{"compound": "AgMo3O6(PO4)2", "space_group": "P21/m", "method": "r²SCAN+U", "heat capacity at 50 K and constant volume [J/(mol K)]": 70, "heat capacity at 100 K and constant volume [J/(mol K)]": 156, "heat capacity at 200 K and constant volume [J/(mol K)]": 274, "heat capacity at 298 K and constant volume [J/(mol K)]": 344, "heat capacity at 600 K and constant volume [J/(mol K)]": 438, "heat capacity at 1000 K and constant volume [J/(mol K)]": 474}
{"compound": "AgCuSbO₄", "space_group": "Imma, #74", "method": "r2SCAN", "heat capacity at 50 K and constant volume [J/(mol K)]": 30.1, "heat capacity at 100 K and constant volume [J/(mol K)]": 62.3, "heat capacity at 200 K and constant volume [J/(mol K)]": 110.6, "heat capacity at 298 K and constant volume [J/(mol K)]": 137.2, "heat capacity at 600 K and constant volume [J/(mol K)]": 163.8, "heat capacity at 1000 K and constant volume [J/(mol K)]": 170.1}
{"compound": "NaLi3Si6", "space_group": "Pnma", "method": "r2SCAN", "heat capacity at 50 K and constant volume [J/(mol K)]": 29, "heat capacity at 100 K and constant volume [J/(mol K)]": 95, "heat capacity at 200 K and constant volume [J/(mol K)]": 180, "heat capacity at 298 K and constant volume [J/(mol K)]": 213, "heat capacity at 600 K and constant volume [J/(mol K)]": 239, "heat capacity at 1000 K and constant volume [J/(mol K)]": 246}
{"compound": "AgScSeS", "space_group": "R3m", "method": "r2SCAN", "heat capacity at 50 K and constant volume [J/(mol K)]": 35.2, "heat capacity at 100 K and constant volume [J/(mol K)]": 64.4, "heat capacity at 200 K and constant volume [J/(mol K)]": 87.2, "heat capacity at 298 K and constant volume [J/(mol K)]": 93.6, "heat capacity at 600 K and constant volume [J/(mol K)]": 98.0, "heat capacity at 1000 K and constant volume [J/(mol K)]": 99.2}